Calculations on Ag6BiCl12 in R-3, #148 with r2SCAN+rVV10 yield a mean atomic volume of 26.8 A^3/atom.
Calculations on Au2CdGeSe3Te in Cm with PET-MAD-S 1.6 (machine-learned potential) yield a mean atomic volume of 26.7 A^3/atom.
Calculations on 2H-YCuO2 in P63/mmc with DFT (r2SCAN) yield a mean atomic volume of 15.3 A^3/atom.
With DFT (r2SCAN), we obtain for TiGa2Sn2 in Pn-3m, #224 a mean atomic volume of 23.1 A^3/atom.